{"compound": "Al8Rh4Zr3", "space_group": "Fm-3m", "method": "r2SCAN", "formation energy from the elements [eV/atom]": -0.91}